Computed values

When CoSi2 (space group I4/mcm) (at 6 GPa) is calculated with LDA, the calculated Eg is 0.00 eV.